Calculated properties

LuI2 [Fm-3m] by DFT (r2SCAN) => cell volume (12 atoms) 411.9 Å³